Computed values

* ZnNaP (P4/nmm, #129): r2SCAN+rVV10 with independent particles and HSE06's gap high-frequency dielectric constant ε_∞ in the independent-particle approximation 7.82, polarization-dependent absorption edge shift 0.50 eV, theoretical maximum solar cell efficiency for a film 500 nm thick 11.3 %, α(589 nm) 0.01 per μm